Simulation summary

According to r2SCAN meta-GGA, Hf3Rh2Zn3 (P-62m) has a hafnium 5d occupation number per atom of 3.2, an occupied Hf 5d band center relative to the Fermi level of -2.62 eV, a rhodium 4d occupation number per atom of 8.3, an occupied Rh 4d band center relative to the Fermi level of -3.39 eV, a zinc 3d occupation number per atom of 9.9 and an occupied Zn 3d band center relative to the Fermi level of -7.34 eV.